At the r2SCAN+rVV10 level, RbK2BiI6 in R3 shows a mean Bader basin volume V_Bader of Rb of 29.9 Å³, a mean Bader basin volume V_Bader of K of 23.2 Å³, a mean Bader basin volume V_Bader of Bi of 24.6 Å³ and a mean Bader basin volume V_Bader of I of 57.8 Å³.

According to r2SCAN with spin–orbit coupling, Cs2Te2 in Pbam, No. 55 (remark: The undoped crystal's own electrons and holes change the coefficient by 10 μV/K or more up to 10¹⁸ per cm³ at 900 K, and the second set's often at heavier doping and lower temperature too. Those values hang on the gap, and on giving electrons and holes the same relaxation time. r2SCAN usually makes a gap too narrow. HSE06 gives these bands a gap of 1.74 eV) has a Seebeck tensor component Saa at 600 K without doping of -550 uV/K, a Seebeck tensor component Saa at 900 K without doping of -243 uV/K, an intrinsic Sbb(600 K) of -680 uV/K, an intrinsic Sbb(900 K) of -613 uV/K, a thermoelectric power of the undoped crystal parallel to the c axis at 600 K of 786 uV/K and a thermoelectric power of the undoped crystal parallel to the c axis at 900 K of 565 uV/K.

According to r2SCAN, MnGa in Pm-3m, No. 221 has a crystallographic density Dx of 7.267 g/cc, a mean nearest-neighbor separation of 2.645 Å, a unit-cell edge length a of 3.054 Å and an average Mn-site bond length (8 nearest neighbors) of 2.645 Å.

According to r2SCAN, Ba2CuO2F in R-3m, No. 166 has a shear elastic modulus of 14.0 GPa, a tensile modulus of 38.3 GPa, a negative ratio of transverse to axial strain of 0.37, a crystallographic density Dx of 5.01 g/cc, an inverse volume compressibility of 45.5 GPa and a universal anisotropic index of 0.40.

According to r2SCAN+U, Cs3LiPu2Br9 in P-3m1, No. 164 has an unsigned on-site spin magnetic moment (Pu, w/ SOC) of 5.01 μB and a net spin moment with SOC of 10.73 μB per formula unit.

At the r2SCAN level, YCuMnGe2 in I-4m2, No. 119 (+0.75% uniaxial strain along [110]) shows a lowest ω_opt(Γ) (< 0 if imaginary) of 90.66 cm-1.

At the HSE06 level, Fr2Ag2ZrTe4 in C222, No. 21 shows a computed lowest direct bandgap of 2.35 eV, a computed fundamental gap including spin–orbit effects of 2.02 eV and a computed smallest same-k valence-to-conduction gap with SOC of 2.32 eV.

At the PBEsol level, RuBe2Si in P4/mmm, No. 123 shows a resistivity–mean free path product of 14.2 10⁻¹⁶ Ω m², a best-axis resistivity scaling figure of merit ρ0 × λ of 11.6 10⁻¹⁶ Ω m², a resistivity times electron mean free path along the axis where the product is largest of 16.0 10⁻¹⁶ Ω m² and a charge-current spin polarization Pj (majority spin positive) of 0.00 %.

According to r2SCAN, niobium dioxide fluoride in Imma, No. 74 has an electron DOS effective mass of 1.8 mₑ, an effective density of states at the conduction band edge at 300 K of 6.2e+19 per cm³, an energy of the next conduction band above the lowest one of 0.00 eV, an effective mass of holes of 7.3 mₑ, a valence band DOS mass of 14 mₑ and an effective density of states for holes at T = 300 K of 1.3e+21 per cm³.

According to r2SCAN+rVV10, Sn2SiO4 in P2, No. 3 has a formation energy per atom of -2.10 eV atom⁻¹.

At the r2SCAN+rVV10 level, Sn6Br5Cl7 in Amm2, No. 38 shows a mean Bader basin volume V_Bader of Sn of 23.6 Å³, a mean Bader basin volume V_Bader of Br of 40.7 Å³ and a mean Bader basin volume V_Bader of Cl of 34.1 Å³.

At the PET-MAD-S 1.6 (machine-learned potential) level, Ti2Rh in I4/mmm, No. 139 (-0.5% biaxial strain in the (100) plane) shows an average volume per atom of 15.2 Å3/atom.